[r2SCAN] Cs2RbPu3F12 (cesium rubidium plutonium fluoride) [R-3m]: site moments (Pu) = 4.30 μB
[r²SCAN+rVV10] CsTlNbBr6 (cesium thallium niobium bromide) [C2/c]: site moments (Nb) = 0.69 μB
[r2SCAN] LiAc2PdO6 [P21/c]: site moments (Pd) = 0.29 μB
[r²SCAN+rVV10] PuHCl2 [R3m]: site moments (Pu) = 4.27 μB
[r²SCAN+rVV10] Np(BH4)4 [P42/nmc]: site moments (Np) = 2.58 μB
[r²SCAN+U] Ba2PuO2(PO4)2 [C2/m]: site moments (Pu) = 1.65 μB
[r²SCAN+U+rVV10] TlMnFe2Cl8 (thallium manganese iron chloride) [P1]: site moments (Mn) = -4.39 μB
[r2SCAN] Sc-Ir-Bi compound Sc6IrBi2 [P-62m]: site moments (Ir) = 0.12 μB